Computed values

According to DFT (r2SCAN), a V_Sr^{×} center in tetragonal SrCu2O2 [I41/amd] (at the Sr-rich extreme) has an unrelaxed formation energy E_f of 6.76 eV and a change in net magnetic moment of 1.9 μB.
According to DFT (r2SCAN), a V_C^{×} center in 4H-silicon carbide [P63mc] (lattice site 2a (0 0 0.19), μ_C at the C-rich limit) has an unrelaxed formation energy E_f of 5.38 eV.
According to DFT (r2SCAN), a V_Sn^{×} center in tetragonal Ba5Sn3 [I4/mcm] (Wyck. 8h, x/a = 0.39, y/b = 0.89, z/c = 0, Sn-rich chemical potentials) has an unrelaxed formation energy E_f of 2.42 eV.
According to DFT (r2SCAN), a V_Se^{×} center in rhombohedral Sr3SeF3 [R-3] (at the Se-rich extreme) has an unrelaxed formation energy E_f of 5.06 eV and a change in net magnetic moment of 0.0 μB.
At the DFT (r2SCAN) level, a V_B^{×} center in hR24-tungsten triboride [R-3m] (at the B-rich extreme) shows an unrelaxed formation energy E_f of 2.46 eV and a change in net magnetic moment of 0.0 μB.
At the DFT (r2SCAN) level, a V_Rh^{×} center in orthorhombic Ca3Rh2Ga3 [Pnma] (at the Rh-rich extreme) shows an unrelaxed formation energy E_f of 2.48 eV and a change in net magnetic moment of 0.0 μB.
At the DFT (r2SCAN) level, a V_Si^{×} center in tetragonal Ag2ZnSiO4 [I-4] (at the Si-rich extreme) shows an unrelaxed formation energy E_f of 14.79 eV.
At the DFT (r2SCAN) level, a V_Ti^{×} center in r-TiAl2 (at the Ti-rich extreme) shows an unrelaxed formation energy E_f of 2.39 eV and a change in net magnetic moment of 0.0 μB.
According to DFT (r2SCAN), a V_Fe^{×} center in tetragonal Fe2MnAl [I4mm] (at the Fe-rich extreme) has an unrelaxed formation energy E_f of 1.64 eV.
According to DFT (r2SCAN), a V_Ag^{×} center in hexagonal DyAgPb [P63mc] (at the Ag-rich extreme) has an unrelaxed formation energy E_f of 0.78 eV and a change in total magnetic moment excluding 4f moments of 0.0 μB.
At the DFT (r2SCAN) level, a V_Ru^{×} center in tetragonal CaRu4Sn6 [I-42m] (at the Ru-rich extreme) shows an unrelaxed formation energy E_f of 0.87 eV and a change in net magnetic moment of 0.0 μB.
According to DFT (r2SCAN), a neutral P vacancy in NiRhP [P4/nmm] (P-rich) has an unrelaxed formation energy E_f of 4.06 eV and a change in net magnetic moment of 0.0 μB.
According to DFT (r2SCAN), a V_S^{×} center in tetragonal lead(IV) sulfide [I4/mcm] (at the S-rich extreme) has an unrelaxed formation energy E_f of 1.13 eV and a change in net magnetic moment of 0.0 μB.
According to DFT (r2SCAN), a V_Bi^{×} center in sillenite-type Bi12GeO20 (at the Bi-rich extreme) has an unrelaxed formation energy E_f of 8.37 eV and a change in net magnetic moment of 1 μB.
At the DFT (r2SCAN) level, a V_Er^{×} center in tetragonal ErMn12 [I-4m2] (at the Er-rich extreme) shows an unrelaxed formation energy E_f of 4.17 eV and a change in total magnetic moment excluding 4f moments of 0.0 μB.
According to DFT (r2SCAN), a V_Ca^{×} center in PbSb2O6-type calcium metaantimonate [P-31m] (at the Ca-rich extreme) has an unrelaxed formation energy E_f of 13.21 eV and a change in net magnetic moment of 2 μB.